DFT results

DFT (LDA) predicts that orthorhombic ordered Sc0.25In0.5Al0.25N in Cmmm has a lowest zone-centre optic mode frequency (negative when imaginary) of 110.0 1/cm.